Simulation summary

compound	space group	theory	result
In2GaAlN4 (indium gallium aluminum nitride)	P-42m	DFT (PBE)	volume of the conventional unit cell 107.6 Å³; number of atoms in the cell 8
Al1 Ga1 P1 Sb1	P3m1	PET-OMat-S (machine-learned potential)	unit cell volume 100.5 Å³; number of formula units Z 1; volume per atom 25.11 Å³
TiVMo	P3m1	DFT (r2SCAN)	unit-cell volume 45.45 Å³; number of atoms in the cell 3; volume per atom 15.15 Å³
KPd2Si2	I4/mmm	DFT (PBEsol)	volume of the conventional unit cell 183.2 Å³; number of atoms in the cell 10; volume per atom 18.32 Å³
RbAmTe4	P4/nbm	r²SCAN+rVV10	unit cell volume 430.9 Å³; number of formula units Z 2
Li2Ni12Si7 (lithium nickel silicide)	P-6	DFT (r2SCAN)	unit cell volume (Z = 1) 248.0 Å³
NiZn2O4 (nickel zinc oxide)	Imma	DFT (PBEsol)	unit-cell volume (Z = 4) 282.5 Å³; volume per atom 10.09 Å³
CoCu3	Pmmm	DFT (LDA)	unit cell volume 42.79 Å³; number of atoms in the cell 4
HfZr2SnC4	P3m1	DFT (PBEsol)	conventional cell volume (8 atoms) 127.5 Å³
VWSb2	P-3m1	DFT (PBE)	volume of the conventional unit cell (Z = 1) 85.53 Å³; volume per atom 21.38 Å³
BeHg3S4 (beryllium mercury sulfide)	P-43m	PET-OMat-S (machine-learned potential)	unit-cell volume 185.1 Å³; number of formula units Z 1; volume per atom 23.14 Å³
Zr3Hf2O10	C2/m	DFT (PBEsol)	unit-cell volume (30 atoms) 321.7 Å³; volume per atom 10.72 Å³
NaLiLu2O4 (sodium lithium lutetium oxide)	I-4m2	MACE-MPA-0 (machine-learned potential)	volume of the conventional unit cell 199.4 Å³; number of formula units Z 2
TaGa2Co intermetallic	F222	hybrid DFT (HSE06)	conventional cell volume 227.9 Å³; number of formula units Z 4
Fe2 Ni3 O12 Te2	P1	DFT (r2SCAN)	volume of the unit cell (Z = 1) 205.2 Å³
Ge1 Hf2 O8 Sn1	Immm	DFT (PBEsol)	cell volume 278.3 Å³; number of atoms in the cell 24